Calculated properties

r²SCAN, quasi-harmonic to first order, at constant pressure, with the electrons' part, if any gives FeSi4P4 (P1, no. 1) a constant-pressure heat capacity Cp at 300 K computed with the r2SCAN functional of 180.9 J/(mol K).